{"formula": "HfTiO4 (hafnium titanate)", "sg": "No. 119", "case": "hole transport", "xc": "r2SCAN + SOC", "Seebeck coefficient at 600 K (doping 1e+18 per cm³) [μV/K]": 773, "Seebeck coefficient at 600 K (doping 1e+19 per cm³) [μV/K]": 575, "Seebeck coefficient at 600 K (doping 1e+20 per cm³) [μV/K]": 378, "Seebeck coefficient at 600 K (doping 1e+21 per cm³) [μV/K]": 193}
{"formula": "HgZn3Se4", "sg": "No. 31", "case": "n-type conduction", "xc": "r2SCAN + SOC", "Seebeck coefficient at 600 K (doping 1e+18 per cm³) [μV/K]": -298, "Seebeck coefficient at 600 K (doping 1e+19 per cm³) [μV/K]": -128}
{"formula": "marcasite-type osmium ditelluride", "case": "hole transport", "xc": "r2SCAN + SOC", "remark": "The undoped crystal's own electrons and holes change the coefficient by 10 μV/K or more up to 10¹⁹ per cm³ at 900 K, and the second set's often at heavier doping and lower temperature too. Those values hang on the gap, and on giving electrons and holes the same relaxation time. r2SCAN usually makes a gap too narrow. HSE06 gives these bands a gap of 1.07 eV", "Seebeck coefficient at 600 K (doping 1e+18 per cm³) [μV/K]": 595, "Seebeck coefficient at 600 K (doping 1e+19 per cm³) [μV/K]": 406, "Seebeck coefficient at 600 K (doping 1e+20 per cm³) [μV/K]": 231, "Seebeck coefficient at 600 K (doping 1e+21 per cm³) [μV/K]": 126}
{"formula": "Ba3V2Se8", "sg": "No. 166", "case": "n-type conduction", "xc": "HSE06 + SOC", "Seebeck coefficient at 600 K (doping 1e+18 per cm³) [μV/K]": -742, "Seebeck coefficient at 600 K (doping 1e+19 per cm³) [μV/K]": -543, "Seebeck coefficient at 600 K (doping 1e+20 per cm³) [μV/K]": -345, "Seebeck coefficient at 600 K (doping 1e+21 per cm³) [μV/K]": -144}
{"formula": "Bi2ZnZrO6", "sg": "No. 146", "case": "n-type conduction", "xc": "HSE06 + SOC", "Seebeck coefficient at 600 K (doping 1e+18 per cm³) [μV/K]": -643, "Seebeck coefficient at 600 K (doping 1e+19 per cm³) [μV/K]": -445, "Seebeck coefficient at 600 K (doping 1e+20 per cm³) [μV/K]": -252, "Seebeck coefficient at 600 K (doping 1e+21 per cm³) [μV/K]": -89}
{"formula": "Sr2CaMoO6", "sg": "Fm-3m", "case": "electrons", "xc": "r2SCAN + SOC", "Seebeck coefficient at 600 K (doping 1e+18 per cm³) [μV/K]": -720, "Seebeck coefficient at 600 K (doping 1e+19 per cm³) [μV/K]": -522, "Seebeck coefficient at 600 K (doping 1e+20 per cm³) [μV/K]": -326, "Seebeck coefficient at 600 K (doping 1e+21 per cm³) [μV/K]": -146}
{"formula": "CaAuAs", "sg": "No. 194", "case": "n-type conduction", "xc": "r2SCAN + SOC", "remark": "The undoped crystal's own electrons and holes change the coefficient by 10 μV/K or more up to 10²⁰ per cm³ at 300 K, up to 10²⁰ at 600 K and up to 10²⁰ at 900 K, and the second set's often at heavier doping and lower temperature too. Those values, of which some even have their sign reversed, hang on the overlap, and on giving electrons and holes the same relaxation time. r2SCAN can close a real gap", "Seebeck coefficient at 600 K (doping 1e+18 per cm³) [μV/K]": 17, "Seebeck coefficient at 600 K (doping 1e+19 per cm³) [μV/K]": 14, "Seebeck coefficient at 600 K (doping 1e+20 per cm³) [μV/K]": -23, "Seebeck coefficient at 600 K (doping 1e+21 per cm³) [μV/K]": -56}
{"formula": "CaAs3", "sg": "No. 2", "case": "hole transport", "xc": "r2SCAN + SOC", "remark": "The undoped crystal's own electrons and holes change the coefficient by 10 μV/K or more up to 10¹⁹ per cm³ at 300 K, up to 10²⁰ at 600 K and up to 10²⁰ at 900 K, and the second set's often at heavier doping and lower temperature too. Those values, of which some even have their sign reversed, hang on the overlap, and on giving electrons and holes the same relaxation time. r2SCAN can close a real gap", "Seebeck coefficient at 600 K (doping 1e+18 per cm³) [μV/K]": 1, "Seebeck coefficient at 600 K (doping 1e+19 per cm³) [μV/K]": 21, "Seebeck coefficient at 600 K (doping 1e+20 per cm³) [μV/K]": 128, "Seebeck coefficient at 600 K (doping 1e+21 per cm³) [μV/K]": 61}
{"formula": "CaF2-type uranium dinitride", "case": "hole transport", "xc": "HSE06 + SOC", "Seebeck coefficient at 600 K (doping 1e+18 per cm³) [μV/K]": 787, "Seebeck coefficient at 600 K (doping 1e+19 per cm³) [μV/K]": 588, "Seebeck coefficient at 600 K (doping 1e+20 per cm³) [μV/K]": 391, "Seebeck coefficient at 600 K (doping 1e+21 per cm³) [μV/K]": 202}
{"formula": "LaInTeO6", "sg": "No. 149", "case": "n-type conduction", "xc": "HSE06 + SOC", "Seebeck coefficient at 600 K (doping 1e+18 per cm³) [μV/K]": -489, "Seebeck coefficient at 600 K (doping 1e+19 per cm³) [μV/K]": -293, "Seebeck coefficient at 600 K (doping 1e+20 per cm³) [μV/K]": -121}
{"formula": "ruarsite (RuAsS)", "sg": "No. 14", "case": "n-type conduction", "xc": "HSE06 + SOC", "Seebeck coefficient at 600 K (doping 1e+18 per cm³) [μV/K]": -684, "Seebeck coefficient at 600 K (doping 1e+19 per cm³) [μV/K]": -486, "Seebeck coefficient at 600 K (doping 1e+20 per cm³) [μV/K]": -294, "Seebeck coefficient at 600 K (doping 1e+21 per cm³) [μV/K]": -144}
{"formula": "KCuS", "sg": "No. 62", "case": "n-type conduction", "xc": "HSE06 + SOC", "Seebeck coefficient at 600 K (doping 1e+18 per cm³) [μV/K]": -550, "Seebeck coefficient at 600 K (doping 1e+19 per cm³) [μV/K]": -353, "Seebeck coefficient at 600 K (doping 1e+20 per cm³) [μV/K]": -173, "Seebeck coefficient at 600 K (doping 1e+21 per cm³) [μV/K]": -64}
{"formula": "Ba3Lu4O9", "sg": "No. 155", "case": "n-type conduction", "xc": "r2SCAN + SOC", "Seebeck coefficient at 600 K (doping 1e+18 per cm³) [μV/K]": -737, "Seebeck coefficient at 600 K (doping 1e+19 per cm³) [μV/K]": -539, "Seebeck coefficient at 600 K (doping 1e+20 per cm³) [μV/K]": -343, "Seebeck coefficient at 600 K (doping 1e+21 per cm³) [μV/K]": -154}
{"formula": "CaMg3Si4O12", "sg": "No. 5", "case": "n-type conduction", "xc": "r2SCAN + SOC", "Seebeck coefficient at 600 K (doping 1e+18 per cm³) [μV/K]": -486, "Seebeck coefficient at 600 K (doping 1e+19 per cm³) [μV/K]": -290, "Seebeck coefficient at 600 K (doping 1e+20 per cm³) [μV/K]": -118}
{"formula": "Na2AuBi", "sg": "No. 63", "case": "n-type conduction", "xc": "r2SCAN + SOC", "remark": "The undoped crystal's own electrons and holes change the coefficient by 10 μV/K or more up to 10¹⁸ per cm³ at 300 K, up to 10¹⁹ at 600 K and up to 10²⁰ at 900 K, and the second set's often at heavier doping and lower temperature too. Those values hang on the gap, and on giving electrons and holes the same relaxation time. r2SCAN usually makes a gap too narrow. HSE06 gives these bands a gap of 0.39 eV", "Seebeck coefficient at 600 K (doping 1e+18 per cm³) [μV/K]": -12, "Seebeck coefficient at 600 K (doping 1e+19 per cm³) [μV/K]": -226, "Seebeck coefficient at 600 K (doping 1e+20 per cm³) [μV/K]": -152, "Seebeck coefficient at 600 K (doping 1e+21 per cm³) [μV/K]": -60}
{"formula": "CuInZrS3", "sg": "No. 63", "case": "hole transport", "xc": "HSE06 + SOC", "Seebeck coefficient at 600 K (doping 1e+18 per cm³) [μV/K]": 579, "Seebeck coefficient at 600 K (doping 1e+19 per cm³) [μV/K]": 381, "Seebeck coefficient at 600 K (doping 1e+20 per cm³) [μV/K]": 193, "Seebeck coefficient at 600 K (doping 1e+21 per cm³) [μV/K]": 51}
{"formula": "Mg7SiN6", "sg": "Ibam", "case": "holes", "xc": "r2SCAN + SOC", "Seebeck coefficient at 600 K (doping 1e+18 per cm³) [μV/K]": 662, "Seebeck coefficient at 600 K (doping 1e+19 per cm³) [μV/K]": 464, "Seebeck coefficient at 600 K (doping 1e+20 per cm³) [μV/K]": 275, "Seebeck coefficient at 600 K (doping 1e+21 per cm³) [μV/K]": 131}
{"formula": "Ni2In-type strontium fluoride", "case": "hole transport", "xc": "HSE06 + SOC", "Seebeck coefficient at 600 K (doping 1e+18 per cm³) [μV/K]": 794, "Seebeck coefficient at 600 K (doping 1e+19 per cm³) [μV/K]": 596, "Seebeck coefficient at 600 K (doping 1e+20 per cm³) [μV/K]": 399, "Seebeck coefficient at 600 K (doping 1e+21 per cm³) [μV/K]": 211}
{"formula": "BiTeCl (bismuth telluride chloride)", "sg": "No. 186", "case": "hole transport", "xc": "r2SCAN + SOC", "remark": "The undoped crystal's own electrons and holes change the coefficient by 10 μV/K or more up to 10¹⁸ per cm³ at 600 K and up to 10¹⁹ at 900 K, and the second set's often at heavier doping and lower temperature too. Those values, of which some even have their sign reversed, hang on the gap, and on giving electrons and holes the same relaxation time. r2SCAN usually makes a gap too narrow. HSE06 gives these bands a gap of 0.78 eV", "Seebeck coefficient at 600 K (doping 1e+18 per cm³) [μV/K]": 484, "Seebeck coefficient at 600 K (doping 1e+19 per cm³) [μV/K]": 302, "Seebeck coefficient at 600 K (doping 1e+20 per cm³) [μV/K]": 143, "Seebeck coefficient at 600 K (doping 1e+21 per cm³) [μV/K]": 72}
{"formula": "TaS5", "sg": "P21/m", "case": "holes", "xc": "r2SCAN + SOC", "remark": "The undoped crystal's own electrons and holes change the coefficient by 10 μV/K or more up to 10²¹ per cm³ at 300 K, up to 10²¹ at 600 K and up to 10²¹ at 900 K, and the second set's often at heavier doping and lower temperature too. Those values, of which some even have their sign reversed, hang on the overlap, and on giving electrons and holes the same relaxation time. r2SCAN can close a real gap. HSE06 gives these bands no gap", "Seebeck coefficient at 600 K (doping 1e+18 per cm³) [μV/K]": -11, "Seebeck coefficient at 600 K (doping 1e+19 per cm³) [μV/K]": -11, "Seebeck coefficient at 600 K (doping 1e+20 per cm³) [μV/K]": -12, "Seebeck coefficient at 600 K (doping 1e+21 per cm³) [μV/K]": -15}
{"formula": "PdO2 (palladium dioxide)", "sg": "No. 58", "case": "n-type conduction", "xc": "HSE06 + SOC", "Seebeck coefficient at 600 K (doping 1e+18 per cm³) [μV/K]": -747, "Seebeck coefficient at 600 K (doping 1e+19 per cm³) [μV/K]": -549, "Seebeck coefficient at 600 K (doping 1e+20 per cm³) [μV/K]": -355, "Seebeck coefficient at 600 K (doping 1e+21 per cm³) [μV/K]": -175}
{"formula": "Mg3Se2S", "sg": "Cc", "case": "electrons", "xc": "r2SCAN + SOC", "Seebeck coefficient at 600 K (doping 1e+18 per cm³) [μV/K]": -401, "Seebeck coefficient at 600 K (doping 1e+19 per cm³) [μV/K]": -212, "Seebeck coefficient at 600 K (doping 1e+20 per cm³) [μV/K]": -88}
{"formula": "Mg3Si4O10(OH)2", "sg": "P-1", "case": "electrons", "xc": "HSE06 + SOC", "Seebeck coefficient at 600 K (doping 1e+18 per cm³) [μV/K]": -490, "Seebeck coefficient at 600 K (doping 1e+19 per cm³) [μV/K]": -295, "Seebeck coefficient at 600 K (doping 1e+20 per cm³) [μV/K]": -122}
{"formula": "YOF", "sg": "Pnma", "case": "holes", "xc": "HSE06 + SOC", "Seebeck coefficient at 600 K (doping 1e+18 per cm³) [μV/K]": 828, "Seebeck coefficient at 600 K (doping 1e+19 per cm³) [μV/K]": 630, "Seebeck coefficient at 600 K (doping 1e+20 per cm³) [μV/K]": 433, "Seebeck coefficient at 600 K (doping 1e+21 per cm³) [μV/K]": 244}